We ran r²SCAN+rVV10 on UEuBr₆ (C2/c, monoclinic) and found that its calculated E_g (with SOC) is 0.00 eV.
When Ag₂Te₂Se (C2/m, monoclinic) is calculated with r²SCAN+rVV10, the calculated E_g (with SOC) is 0.00 eV.
When AuCuCa (P-6m2, hexagonal) is calculated with r2SCAN, the calculated E_g (with SOC) is 0.00 eV.
We ran r²SCAN+rVV10 on Cs8AuI4Cl3 (R-3m) and found that its calculated E_g (with SOC) is 3.74 eV.
We ran r²SCAN+rVV10 on Y₄SbAsSe₂ (P2/m, monoclinic) and found that its calculated E_g (with SOC) is 0.00 eV.
We ran r2SCAN on SnAu₆Mg₅ (Cmmm, orthorhombic) and found that its calculated E_g (with SOC) is 0.00 eV.
When CaIr2Al2 (P4/nmm) is calculated with r2SCAN, the calculated E_g (with SOC) is 0.00 eV.
We ran r2SCAN on PtCaSi (Pnma, orthorhombic) and found that its calculated E_g (with SOC) is 0.00 eV.
When NiTlO₃ (Pnma, orthorhombic) is calculated with r2SCAN, the calculated E_g (with SOC) is 0.00 eV.
When Zn₁₀AgPt₆ (P-31m, trigonal) is calculated with r2SCAN, the calculated E_g (with SOC) is 0.00 eV.
When La2SbSe5 (Pbam) is calculated with r²SCAN+rVV10, the calculated E_g (with SOC) is 0.00 eV.
When Sn₂RhSc₈ (Immm, orthorhombic) is calculated with r2SCAN, the calculated E_g (with SOC) is 0.00 eV.
We ran r²SCAN+rVV10 on Bi₂SbSe₄ (C2/m, monoclinic) and found that its calculated E_g (with SOC) is 0.00 eV.
We ran r2SCAN on TaNbCu2Al2 (Amm2) and found that its calculated E_g (with SOC) is 0.00 eV.
When TaMnCu₆Se₈ (F-43m, cubic) is calculated with HSE06, the calculated E_g (with SOC) is 0.53 eV.
We ran HSE06 on GaNi₂Te₃ (P-3m1, trigonal) and found that its calculated E_g (with SOC) is 0.00 eV.
When Ba4SrSn5O15 (R-3m) is calculated with HSE06, the calculated E_g (with SOC) is 2.62 eV.
We ran HSE06 on PdTeSe (P2₁/m, monoclinic) and found that its calculated E_g (with SOC) is 0.00 eV.
When Sc2SeI2 (R-3m) is calculated with HSE06, the calculated E_g (with SOC) is 0.00 eV.
We ran HSE06 on a random solid solution of Sr(Bi₀.₇₅Sb₀.₂₅)₂O₆ (P-31m, trigonal) and found that its calculated E_g (with SOC) is 2.99 eV.
When GaAg₂BaTe₄ (I-42m, tetragonal) is calculated with r²SCAN+rVV10, the calculated E_g (with SOC) is 0.00 eV.
We ran r2SCAN on MoTa₂ (I4/mmm, tetragonal) and found that its calculated E_g (with SOC) is 0.00 eV.
When LaNa₉Si₄S₁₂ (C2, monoclinic) is calculated with HSE06, the calculated E_g (with SOC) is 3.48 eV.
We ran r2SCAN on Zr₂ULa₃N₆ (C2/m, monoclinic) and found that its calculated E_g (with SOC) is 0.00 eV.
When La2RhTe (P21/m) is calculated with r²SCAN+rVV10, the calculated E_g (with SOC) is 0.00 eV.
We ran HSE06 on TiTeS (R-3m, rhombohedral) and found that its calculated E_g (with SOC) is 0.00 eV.
We ran r2SCAN on PtPd₃Sr₂Ge₄ (P-4m2, tetragonal) and found that its calculated E_g (with SOC) is 0.00 eV.
We ran HSE06 on CuPdLaSb₂ (P4/nmm, tetragonal) and found that its calculated E_g (with SOC) is 0.00 eV.
We ran r2SCAN on Pt₆Co₅V (Immm, orthorhombic) and found that its calculated E_g (with SOC) is 0.00 eV.
We ran HSE06 on a random solid solution of CaAl₂.₅Ga₁.₅O₇ (C2/c, monoclinic) and found that its calculated E_g (with SOC) is 5.21 eV and its calculated bowing constant of the band gap is 0.45 eV.
When Zn₃CuHf₂ (Fmmm, orthorhombic) is calculated with r2SCAN, the calculated E_g (with SOC) is 0.00 eV.
When Ca2AuGe (P21/m) is calculated with r2SCAN, the calculated E_g (with SOC) is 0.00 eV.